DFT results

formula; space group; system; functional; formation energy at the VBM for charge state +1 [eV]; formation energy at the VBM for charge state 0 [eV]; formation energy at the VBM for charge state -1 [eV]
CaSe₂O₅; Pbca, no. 61; chlorine incorporated on the oxygen sublattice, site 8c at 0.1 0.52 0.18, in the growth that favours it most; r²SCAN with HSE06 band edges; -0.25; 2.12; 5.07